| compound | symmetry | method | result | lab value |
|---|---|---|---|---|
| TbAl3 | R-3m | r²SCAN | energy above hull (E_hull) 8 meV atom⁻¹; total DOS at the Fermi energy 0.31 per eV per atom; unrenormalized Sommerfeld coefficient γ0 2.88 mJ/(mol K²); theoretical density 5.13 g/cc | TbAl3 (hexagonal): density 5.124 g/cm³ (X-ray density) |
| Y2CoNi2 | Immm | r²SCAN | energy above hull (E_hull) 46 meV atom⁻¹; cohesion energy 4.72 eV per atom; total DOS at the Fermi energy 0.64 per eV per atom; unrenormalized Sommerfeld coefficient γ0 7.60 mJ/(mol K²); theoretical density 6.60 g/cc | - |
| W3Mo | Fm-3m | r²SCAN | energy above hull (E_hull) 2 meV atom⁻¹; cohesion energy 7.39 eV per atom; total DOS at the Fermi energy 0.45 per eV per atom; unrenormalized Sommerfeld coefficient γ0 4.28 mJ/(mol K²); theoretical density 16.97 g/cc; E_form (SOC) 0.007 eV per atom | - |
| SrYMgIn | P4mm | r²SCAN | energy above hull (E_hull) 58 meV atom⁻¹; cohesion energy 2.85 eV per atom; total DOS at the Fermi energy 0.51 per eV per atom; unrenormalized Sommerfeld coefficient γ0 4.84 mJ/(mol K²); theoretical density 4.28 g/cc | - |